At the rev-vdW-DF2 level, tetragonal MgPbO2 [P4mm] shows a volume of the unit cell (12 atoms) of 212.0 Å³ and a volume per atom of 17.67 Å³.
According to r²SCAN, rhombohedral Y2GeSe [R-3m] has a volume of the unit cell (hexagonal axes, Z = 3) of 301.3 Å³.
At the PBE level, cubic HfNbC2 [Fd-3m] shows a volume of the unit cell (Z = 16) of 758.0 Å³.
According to MACE-MPA-0+D3(BJ) (machine-learned potential), tetragonal ScGaN2 [P4/mmm] has a volume of the unit cell (4 atoms) of 42.17 Å³.